Calculated properties

With GGA-PBEsol, we obtain for Cd<sub>4</sub>Mg<sub>2</sub>SeTe<sub>5</sub> (#8) (on the lattice of Hg4Mg2SeTe5) a calculated bandgap energy of 1.02 eV.
With HSE06, we obtain for C<sub>2</sub>H<sub>2</sub>N<sub>10</sub>Rb<sub>2</sub> (#14) a calculated bandgap energy of 5.63 eV.
With r2SCAN with HSE06 band edges, we obtain for fluorine replacing selenium in kesterite-type Cu<sub>2</sub>MgSe<sub>4</sub>Sn (remark: further charges may be stable) a transition level ε(+/-) measured from the VBM of 0.69 eV and a transition level ε(+/-) measured down from the CBM of 0.28 eV.
With r2SCAN+rVV10 with HSE06 band edges, we obtain for antisite barium on the indium sublattice in BaIn<sub>2</sub>Se<sub>4</sub> (#70) (site 32h at 0.09 0.3 0.25, in the growth that favours it most) (remark: further charges may be stable) an E<sub>form</sub> at the VBM (q = 0) of 2.10 eV and an E<sub>form</sub> at the VBM (q = -1) of 3.13 eV.